compound & space group & functional & refractive index at long wavelengths & electronic permittivity & refractive index at 589 nm & birefringence at long wavelengths & birefringence at 589 nm & Abbe number \\
\hline
trigonal HgBiCsBr$_{6}$ & P312 & r²SCAN shifted to the HSE06 gap+SOC & 1.98 & 3.91 & 2.08 & 0.024 & 0.038 & 11 \\